First-principles data

* ZrNbO4 in R-3m, #166: DFT-PBE volume of the conventional unit cell (hexagonal axes, 18 atoms) 196.2 Å³, volume per atom 10.90 Å³
* Ba2Zn4Bi3P in C222, #21: HSEsol cell volume (Z = 2) 510.5 Å³